Calculated properties

Electrons as charge carriers in copper germanium selenide (Cc) was studied in HSE06 + spin-orbit coupling, where its maximum PF/τ at 300 K with a Seebeck coefficient of at least 100 μV/K in magnitude equals 0.97 ×10¹⁰ W/(m K² s) and its maximum PF/τ at 600 K with a Seebeck coefficient of at least 100 μV/K in magnitude equals 16 ×10¹⁰ W/(m K² s).

Electrons as charge carriers in lutetium tritelluride (Cmcm) was studied in r2SCAN + spin-orbit coupling (remark: The undoped crystal's own electrons and holes change the coefficient by 10 μV/K or more up to 10²¹ per cm³ at 300 K, up to 10²¹ at 600 K and up to 10²¹ at 900 K, and the second set's often at heavier doping and lower temperature too. Those values hang on the overlap, and on giving electrons and holes the same relaxation time. r2SCAN can close a real gap), where its peak thermoelectric power factor per relaxation time at 600 K equals 3.4 ×10¹⁰ W/(m K² s) and its peak thermoelectric power factor per relaxation time at 900 K equals 7.2 ×10¹⁰ W/(m K² s).

Within HSE06 + spin-orbit coupling, electrons as charge carriers in silver magnesium tin sulfide Ag₂MgSnS₄ (P4̄2m) is found to have a maximum PF/τ at 300 K with a Seebeck coefficient of at least 100 μV/K in magnitude of 2.2 ×10¹⁰ W/(m K² s) and a maximum PF/τ at 600 K with a Seebeck coefficient of at least 100 μV/K in magnitude of 9.8 ×10¹⁰ W/(m K² s).

Electrons as charge carriers in silver orthothiophosphate (Pmn2₁) was studied in HSE06 + spin-orbit coupling, where its peak thermoelectric power factor per relaxation time at 300 K equals 2.0 ×10¹⁰ W/(m K² s), its peak thermoelectric power factor per relaxation time at 600 K equals 5.5 ×10¹⁰ W/(m K² s) and its peak thermoelectric power factor per relaxation time at 900 K equals 11 ×10¹⁰ W/(m K² s).

Electrons as charge carriers in Ba₂HfTe₂S₂ (I4/mmm) was studied in HSE06 + spin-orbit coupling, where its peak thermoelectric power factor per relaxation time at 300 K equals 6.7 ×10¹⁰ W/(m K² s), its peak thermoelectric power factor per relaxation time at 600 K equals 13 ×10¹⁰ W/(m K² s) and its peak thermoelectric power factor per relaxation time at 900 K equals 19 ×10¹⁰ W/(m K² s).

Within HSE06 + spin-orbit coupling, electrons as charge carriers in zinc beryllium sulfide ZnBeS₂ (Pmn2₁) is found to have a maximum PF/τ at 300 K with a Seebeck coefficient of at least 100 μV/K in magnitude of 4.6 ×10¹⁰ W/(m K² s).

Holes in Cs2YbCl4 (I4/mmm) was studied in r2SCAN + spin-orbit coupling (remark: The undoped crystal's own electrons and holes change the coefficient by 10 μV/K or more up to 10¹⁹ per cm³ at 300 K, up to 10²¹ at 600 K and up to 10²¹ at 900 K, and the second set's often at heavier doping and lower temperature too. Those values, of which some even have their sign reversed, hang on the gap, and on giving electrons and holes the same relaxation time. r2SCAN usually makes a gap too narrow; The holes are so heavy that they may hop rather than move in bands, which the calculation assumes), where its peak thermoelectric power factor per relaxation time at 300 K equals 3.2 ×10¹⁰ W/(m K² s) and its peak thermoelectric power factor per relaxation time at 600 K equals 1.3 ×10¹⁰ W/(m K² s).

Holes in LiB13C2 (Imma) was studied in HSE06 + spin-orbit coupling, where its peak thermoelectric power factor per relaxation time at 300 K equals 13 ×10¹⁰ W/(m K² s), its peak thermoelectric power factor per relaxation time at 600 K equals 39 ×10¹⁰ W/(m K² s) and its peak thermoelectric power factor per relaxation time at 900 K equals 65 ×10¹⁰ W/(m K² s).

Within HSE06 + spin-orbit coupling, electrons as charge carriers in silver rhodium sulfide AgRhS₂ (P2₁/m) is found to have a peak thermoelectric power factor per relaxation time at 300 K of 14 ×10¹⁰ W/(m K² s), a peak thermoelectric power factor per relaxation time at 600 K of 40 ×10¹⁰ W/(m K² s) and a peak thermoelectric power factor per relaxation time at 900 K of 71 ×10¹⁰ W/(m K² s).

Holes in Be₂TeS (I4̄2d) was studied in r2SCAN + spin-orbit coupling, where its maximum PF/τ at 300 K with a Seebeck coefficient of at least 100 μV/K in magnitude equals 6.8 ×10¹⁰ W/(m K² s).

Holes in gold aluminum telluride AuAlTe₂ (Ibam) was studied in r2SCAN + spin-orbit coupling, where its maximum PF/τ at 600 K with a Seebeck coefficient of at least 100 μV/K in magnitude equals 10 ×10¹⁰ W/(m K² s).

Electrons as charge carriers in praseodymium orthoniobate (C2/c) was studied in HSE06, where its maximum PF/τ at 300 K with a Seebeck coefficient of at least 100 μV/K in magnitude equals 15 ×10¹⁰ W/(m K² s).

Within r2SCAN + spin-orbit coupling, electrons as charge carriers in PtGeSeS₂ (C2/m) is found to have a maximum PF/τ at 300 K with a Seebeck coefficient of at least 100 μV/K in magnitude of 2.6 ×10¹⁰ W/(m K² s) and a maximum PF/τ at 600 K with a Seebeck coefficient of at least 100 μV/K in magnitude of 8.1 ×10¹⁰ W/(m K² s).

Holes in Li6UO6 (R-3m) was studied in HSE06 + spin-orbit coupling, where its maximum PF/τ at 300 K with a Seebeck coefficient of at least 100 μV/K in magnitude equals 7.4 ×10¹⁰ W/(m K² s).

Within HSE06 + spin-orbit coupling, electrons as charge carriers in mercury(II) sulfate (Pmn2₁) is found to have a peak thermoelectric power factor per relaxation time at 300 K of 2.6 ×10¹⁰ W/(m K² s), a peak thermoelectric power factor per relaxation time at 600 K of 7.3 ×10¹⁰ W/(m K² s) and a peak thermoelectric power factor per relaxation time at 900 K of 13 ×10¹⁰ W/(m K² s).

Within HSE06 + spin-orbit coupling, holes in calcium magnesium oxide Ca₃MgO₄ (Cmmm) is found to have a peak thermoelectric power factor per relaxation time at 300 K of 17 ×10¹⁰ W/(m K² s), a peak thermoelectric power factor per relaxation time at 600 K of 46 ×10¹⁰ W/(m K² s) and a peak thermoelectric power factor per relaxation time at 900 K of 69 ×10¹⁰ W/(m K² s).